Simulation summary

r²SCAN predicts that intermetallic LaMgIrZn<sub>2</sub> (No. 44) has a ρλ figure of merit along the worst transport axis of 18.2 ×10⁻¹⁶ Ω m².
r²SCAN predicts that a dilute Ta solute in ZrSi2 (Cmcm) (remark: it replaces Zr; with a chemical potential of -1.97 eV for the replaced atom) has an impurity solution energy relative to its pure element of -0.61 eV.
r2SCAN+U predicts that LiMoO2 (R-3m) has a root mean square atomic displacement (Li, ∥ c, 298 K) of 0.112 Å, an rms thermal displacement of Li atoms normal to the c axis at 298 K of 0.163 Å, a root mean square atomic displacement (Mo, ∥ c, 298 K) of 0.067 Å, an rms thermal displacement of Mo atoms normal to the c axis at 298 K of 0.071 Å, a root mean square atomic displacement (O, ∥ c, 298 K) of 0.080 Å and an rms thermal displacement of O atoms normal to the c axis at 298 K of 0.085 Å.
r2SCAN+U gives ordered Ba<sub>0.5</sub>Sr<sub>0.5</sub>Cu<sub>2</sub>V<sub>2</sub>O<sub>8</sub> (No. 122) a modulus of rigidity of 30 GPa and an E-modulus of 79 GPa.
r²SCAN predicts that ordered Hf<sub>0.5</sub>Zr<sub>0.5</sub> (No. 51) has an average volume per atom of 22.9 Å³/atom.
the RPA on formation and cohesion (on r2SCAN's orbitals) predicts that chalcopyrite CuGaS2 (I-42d) has a RPA cohesive energy of 3.61 eV/atom and a compound formation energy from RPA total energies of -0.74 eV/atom.
r²SCAN gives MgHf3N4 (C2/m) a crystal density of 11.30 g/cm^3, a decomposition energy ΔE<sub>d</sub> (compound minus competing phases) of 34 meV atom⁻¹, an E<sub>coh</sub> of 6.79 eV/atom and a DOS at E<sub>F</sub> of 0.20 per eV per atom.
r2SCAN+rVV10 gives the Mg_Zr + Zr_Mg antisite pair in (H<sub>3</sub>O)<sub>2</sub>MgZr<sub>2</sub>(SO<sub>4</sub>)<sub>6</sub>·2H<sub>2</sub>O (No. 1) (charge: 0) an energy required to interchange two atoms on nearby lattice sites of 0.88 eV.
r2SCAN with HSE06 band edges predicts that an interstitial hydrogen atom in silver bismuth fluoride (AgBiF<sub>4</sub>) (No. 123) (defect formation energy minimized over growth conditions) has a formation energy at the VBM for charge state -1 of 5.38 eV.
r²SCAN predicts that intermetallic SrAl<sub>3</sub> (No. 59) has a CIE L* of 83, an a* of 0.00, a b* coordinate in CIELAB colour space of -3 and a CIELAB chroma of 3.
r²SCAN predicts that Ca2NiGe2 (C2/m) has a plasma frequency ω<sub>p</sub> of 3.17 eV, an RMS Fermi velocity of 4.29 ×10⁵ m/s, a ρλ of 22.8 ×10⁻¹⁶ Ω m², a minimum unscreened plasma frequency of 2.20 eV, a maximum plasma energy ħω_p of 4.25 eV and a product of bulk resistivity and mean free path (ρ<sub>0λ</sub>) along the optimal axis of 13.5 ×10⁻¹⁶ Ω m².
r²SCAN gives TlAgTeF6 (P3) a thallium electric field gradient (V<sub>zz</sub>) of -1.64 ×10²¹ V/m², an electric field gradient asymmetry η at the thallium nucleus of 0.00, a silver electric field gradient (V<sub>zz</sub>) of 11.3 ×10²¹ V/m², an electric field gradient asymmetry η at the silver nucleus of 0.00, a tellurium electric field gradient (V<sub>zz</sub>) of -30.9 ×10²¹ V/m² and an electric field gradient asymmetry η at the tellurium nucleus of 0.00.
r2SCAN and r2SCAN+rVV10 gives barium strontium calcium sulfide (Ba<sub>3</sub>Sr<sub>2</sub>CaS<sub>6</sub>) (No. 12) an ω<sub>LO</sub>,max of 287 cm⁻¹.
HSE gives tantalum oxide (Ta<sub>3</sub>O<sub>2</sub>) (No. 39) a crystal density of 13.46 g/cm^3 and a decomposition energy ΔE<sub>d</sub> (compound minus competing phases) of 68 meV atom⁻¹.
r²SCAN gives RbPrCr2O8 (P-3m1) a m<sub>h</sub>* (ab plane) of 3.2 m0 and a hole effective mass along the c axis of 34 m0.
r2SCAN+U gives manganochromite (MnCr<sub>2</sub>O<sub>4</sub>) a nearest-neighbour bond length d(Cr–O) of 2.00 Å and a nearest-neighbour bond length d(Mn–O) of 2.04 Å.